formula; space group; case; method; remark; result
PbPtCrO6; #163; -; r²SCAN shifted to the HSE06 gap; -; "long-wavelength index of refraction 3.22; high-frequency dielectric constant ε∞ 10.4; real part of the complex refractive index at 589 nm 3.42; birefringence in the long-wavelength limit 0.062; birefringence value (Δn) at λ = 589 nm 0.666; direct optical absorption onset E_onset at 1 μm⁻¹ 1.42 eV"
Sr3Ag2Au4; #12; -; r²SCAN; -; "shear elastic modulus 18.4 GPa; E-modulus 49.4 GPa; ν 0.34; ρ 9.19 g/cm3"
SrAgGa2Ge; #44; -; r²SCAN; -; "Ag 4d electron count per atom (filled states) 9.8; band center ε_4d − EF of occupied Ag states -5.32 eV; Ga 4s electron count per atom (filled states) 1.2; band center ε_4s − EF of occupied Ga states -6.76 eV; Ga 4p electron count per atom (filled states) 2.4; band center ε_4p − EF of occupied Ga states -3.37 eV"
PdPtZn6; #69; -; r²SCAN; -; "N_4d(EF) of Pd in states/(eV·Pd atom) 0.14; N_5d(EF) of Pt in states/(eV·Pt atom) 0.17; N_3d(EF) of Zn in states/(eV·Zn atom) 0.008"
InGaTe3; #1; -; HSE; -; "computed largest gap near EF 1.047 eV; computed energy gap between occupied and unoccupied states 1.047 eV"
Sr2ScAlO5; #46; -; r²SCAN; signs depend on the cell's orientation; "electronic contribution to the electro-optic coefficient r33 -0.19 pm/V; electronic contribution to the electro-optic coefficient r13 0.13 pm/V; electronic contribution to the electro-optic coefficient r42 0.13 pm/V; electronic contribution to the electro-optic coefficient r51 0.13 pm/V; electronic contribution to the electro-optic coefficient r23 0.12 pm/V"
Al6P3As2Sb; #115; -; r²SCAN; -; formation energy per atom -0.59 eV per atom
ordered Hf0.5Zr0.5O2; #7; Y(Zr)-La(Hf) associate, chemically ordered alloy; PBE0; the host may rearrange around La_Hf(+1); binding energy (energy released on pairing) for La(Hf)⁺ + Y(Zr)⁻ → (La(Hf)-Y(Zr))⁰ 0.72 eV